First-principles data

| formula | space group | functional | result | measured |
|---|---|---|---|---|
| Ce2SF4 | R-3m | HSE06 | largest absolute integrated magnetization in any Ce atomic sphere 0.95 μB | - |
| Li4PbMnO6 | C2 | HSE06 | largest absolute integrated magnetization in any Mn atomic sphere 2.68 μB | - |
| chromium(III) fluoride | R3̄c | HSE06 | largest absolute integrated magnetization in any Cr atomic sphere 2.43 μB | ordered moment = 3 μB (for Cr, 4.2 K) |
| CoWTeO₆ | P2₁2₁2 | HSE06 | largest absolute integrated magnetization in any Co atomic sphere 2.63 μB | - |
| CsTi(SO₄)₂ | P1̄ | HSE06 | largest absolute integrated magnetization in any Ti atomic sphere 0.73 μB | - |
| C26H28Cl2CuN4Se4 | P-1 | HSE06 | largest absolute integrated magnetization in any Cu atomic sphere 0.66 μB | - |
| strontium bismuth oxide Sr₃BiO₆ | P2₁/c | HSE06 | largest absolute integrated magnetization in any O atomic sphere 0.27 μB | - |
| iron(III) tantalate | Cmmm | HSE06 | largest absolute integrated magnetization in any Fe atomic sphere 4.08 μB; largest absolute integrated magnetization in any O atomic sphere 0.18 μB | FeTaO4 (P42/mnm): ordered moment = 2.96 μB (for Fe, 77 K) |